Simulation summary

VNbO2F3 in P-1
functional: PBE+U
cell volume V: 177.4 Å³
number of formula units Z: 2

FeMnPt₂ in I4̄m2, #119
functional: AM05
conventional cell volume (Z = 2): 108.2 Å³
volume per atom: 13.53 Å³

BaHgS₂ in Pmc2₁, #26
functional: DFT-r2SCAN
unit cell volume: 455.4 Å³
number of formula units Z: 4

half-Heusler CaLiP
functional: r2SCAN+rVV10
unit-cell volume (12 atoms): 271.1 Å³